DFT results

Crystal & Symmetry & Functional & Remark & Result \\
\hline
Co₂Rh₃ & I4/mmm & PET-OMat-S (machine-learned potential) & - & volume of the unit cell (10 atoms) 128.2 Å³; volume per atom 12.82 Å³ \\
PtNiSn2 & P-3m1 & PET-OMat-S (machine-learned potential) & - & volume of the unit cell 76.48 Å³; number of atoms in the cell 4 \\
Ni₁₅O₁₆ & R3̄m & r2SCAN & - & volume of the unit cell (hexagonal axes, 93 atoms) 851.0 Å³; volume per atom 9.150 Å³ \\
AlAu₂Ag₄Cu₂ & Cm & HSE06 & - & volume of the unit cell 290.0 Å³; number of atoms in the cell 18 \\
Cd₂SeSO₈ & Amm2 & MACE-MPA-0 (machine-learned potential) & - & volume of the unit cell 350.5 Å³; number of atoms in the cell 24; volume per atom 14.60 Å³ \\
MoKCs₂Cl₆ & Fm3̄m & MACE-MPA-0 (machine-learned potential) & - & volume of the unit cell 1343 Å³; number of atoms in the cell 40 \\
GeSbAsSe₅ & R3m & r2SCAN+rVV10 & - & volume of the unit cell (hexagonal axes, Z = 3) 576.0 Å³ \\
CuLiBr₂ & P4̄m2 & r2SCAN+D3(BJ) & - & volume of the unit cell (4 atoms) 89.32 Å³ \\
Ir₄Ru₄Ni & I4/mmm & r2SCAN & - & volume of the unit cell (Z = 2) 243.9 Å³; volume per atom 13.55 Å³ \\
Mo₂MnO₇ & Pnnm & r2SCAN+U & - & volume of the unit cell (20 atoms) 408.0 Å³ \\
In₂NSb & R3m & LDA & - & volume of the unit cell (hexagonal axes, Z = 3) 277.4 Å³ \\
InLaO & P4/nmm & r2SCAN & - & volume of the unit cell 148.7 Å³; number of atoms in the cell 6 \\
VPtAl2 & P4/mmm & r2SCAN & - & volume of the unit cell (Z = 1) 57.88 Å³; volume per atom 14.47 Å³ \\
ReMoS₄ & R3m & rev-vdW-DF2 & - & volume of the unit cell (hexagonal axes, 18 atoms) 318.2 Å³; volume per atom 17.68 Å³ \\
β-pyrochlore Os₂KO₆ & - & HSE06+D3 & - & volume of the unit cell (Z = 8) 1009 Å³ \\
Li₂MnC₂O₈ & P1̄ & r2SCAN+U & - & volume of the unit cell 129.9 Å³; number of atoms in the cell 13 \\
V₃LiO₆ & P1 & r2SCAN+U & - & volume of the unit cell (Z = 1) 98.10 Å³; volume per atom 9.810 Å³ \\
PtCo₂Fe₃ & P4/mmm & PBE & - & volume of the unit cell 73.93 Å³; number of atoms in the cell 6; volume per atom 12.32 Å³ \\
TiHgCu₂S₂Se₂ & Fmm2 & PBEsol & - & volume of the unit cell (32 atoms) 677.3 Å³; volume per atom 21.17 Å³ \\
pyrite-type MnTe2 & Pa-3 & PBE+D3 & D3 may have made this false & volume of the unit cell (Z = 4) 267.6 Å³ \\
ordered ZnSnSb₀.₅P₁.₅ & C2 & LDA & - & volume of the unit cell (16 atoms) 376.1 Å³ \\
Pb3Se2Te & C2/c & r2SCAN+rVV10 & - & volume of the unit cell 738.8 Å³; number of atoms in the cell 24; volume per atom 30.78 Å³ \\
AlNb₂C MAX phase & P6₃/mmc & PBE & - & volume of the unit cell (8 atoms) 117.2 Å³ \\
rubinite (Ti₂Ca₃Si₃O₁₂) & - & r2SCAN+U & - & volume of the unit cell (Z = 8) 1802 Å³ \\